Simulation summary

formula; space group; case; functional; surface EA [eV]
strontium yttrium oxide (SrY2O4); Pnma; (100) surface plane, terminated by half a layer of Sr over O, O, Y2O, O, O, Y2O, O, O, 2 Sr and O, from the bulk band edges; HSE06; -0.5
FeMg2O6Te; P1; (001) surface plane, terminated by Mg over 3 O and Te, from the bulk band edges; r2SCAN+U; 2.9
half-Heusler PtSbSc; -; (110) surface plane, terminated by PtSbSc over PtSbSc, from the bulk band edges; r2SCAN; 3.3
GeMgN2; I-42d; (110) surface plane, 8.3 Å slab; rev-vdW-DF2; 3.7
bismuth oxide (Bi4O7); P-1; (110) surface plane, terminated by Bi over O, from the bulk band edges; HSE06; 3.2
Si3C2Ge; Pmn21; (100) surface, 6.2 Å film; PBEsol; 4.7
ScAgSe2; P212121; (001) surface, 13.1 Å film; r2SCAN; 5.0
SnGeBi2Se5; Cm; (010) surface, 8.7 Å film; HSE06; 4.2